Simulation summary

Formula; Symmetry; Case; Functional; Lowest q = 0 optical phonon frequency ν_opt (minus sign if imaginary) [cm^-1]
BaTiH4; R-3m; -; HISS; 95.87
tetragonal BCl; P4₂/nmc; 1 GPa; rVV10; 27.54